compound, space group, method, result
SnPb5SeTeS4, "Pm, monoclinic", r²SCAN, volume of the conventional unit cell 345.0 Å³; number of atoms in the cell 12; volume per atom 28.75 Å³
hcp Ag, P63/mmc, r²SCAN, volume of the conventional unit cell (2 atoms) 34.74 Å³
LiBaAuBiAs, "P4/nmm, tetragonal", r²SCAN, volume of the conventional unit cell 256.5 Å³; number of atoms in the cell 10; volume per atom 25.65 Å³
Cd2SSe, "P4/mmm, tetragonal", rVV10, volume of the conventional unit cell 90.32 Å³; number of atoms in the cell 4